Computed values

LuOF in P21/c by AFQMC on the volume (with the RPA's size correction and r2SCAN's curve) → auxiliary-field QMC bulk modulus B 128 GPa, AFQMC equilibrium volume 13.70 A^3/atom